* AlIn₅N₆ [P6̄m2]: PET-OMat-S+D3(BJ) (machine-learned potential) unit cell volume 226.6 Å³, number of formula units Z 1
* TiWFe₄Al₂ [R3m]: r2SCAN unit cell volume (hexagonal axes) 944.6 Å³, number of formula units Z 9
* MgCd₄SeTe₄ [Imm2]: PET-OMat-S (machine-learned potential) unit cell volume (20 atoms) 688.7 Å³
* LaCu₂Al₃ [P6/mmm]: MACE-MPA-0 (machine-learned potential) unit cell volume 107.3 Å³, number of atoms in the cell 6, volume per atom 17.88 Å³
* YbMg₂Sb₂ [P3̄m1]: PET-OMat-S (machine-learned potential) (remark: doubtful: it relaxed to a cell whose proportions differ from the given one's by over 8%) unit cell volume (5 atoms) 134.7 Å³
* ordered ZnTe₀.₇₅S₀.₂₅ [P4̄3m]: optB88-vdW unit cell volume (8 atoms) 218.6 Å³, volume per atom 27.33 Å³
* Cs₂Au₃ [Immm]: r²SCAN+rVV10 unit cell volume (Z = 2) 307.0 Å³
* Th₂ZrN₄ [Pbam]: r2SCAN unit cell volume 213.2 Å³, number of formula units Z 2
* Ni₈CrNb₁₅O₄₈ [P1]: r²SCAN+U unit cell volume 810.0 Å³, number of formula units Z 1
* CaLaAsS [R3m]: PBEsol unit cell volume (hexagonal axes) 310.4 Å³, number of formula units Z 3
* SrNiRuSi₂ [F222]: PET-OMat-S (machine-learned potential) unit cell volume 351.1 Å³, number of atoms in the cell 20, volume per atom 17.55 Å³
* Ni3Ge4 [R-3m]: r2SCAN unit cell volume (hexagonal axes, Z = 3) 300.8 Å³
* RbCoF₃ (rubidium cobalt fluoride) [P4/mmm]: PBEsol (remark: doubtful: it relaxed to a cell whose proportions differ from the given one's by over 8%) unit cell volume (Z = 1) 67.75 Å³
* InGaSc2N4 [R3m]: PET-MAD-S 1.6 (machine-learned potential) unit cell volume (hexagonal axes) 335.1 Å³, number of atoms in the cell 24
* Ba₂PdAu [P2₁/m]: r2SCAN unit cell volume (Z = 2) 258.4 Å³
* TaVB₃ [Cmcm]: r2SCAN unit cell volume 182.0 Å³, number of formula units Z 4